Computed values

r2SCAN gives Ba12Pd6In (space group No. 204) a convex hull distance ΔE_hull of 31 meV per atom, a cohesive energy of the solid of 3.16 eV atom⁻¹, a DOS at E_F of 0.66 per eV per atom, a bare electronic specific heat coefficient γ of 29.8 mJ/(mol K²) and a mass density of 5.27 g/cm^3.

r2SCAN gives V13Al3 (space group No. 38) a convex hull distance ΔE_hull of 27 meV per atom, a cohesive energy of the solid of 4.65 eV atom⁻¹, a DOS at E_F of 0.76 per eV per atom, a bare electronic specific heat coefficient γ of 28.8 mJ/(mol K²) and a mass density of 5.50 g/cm^3.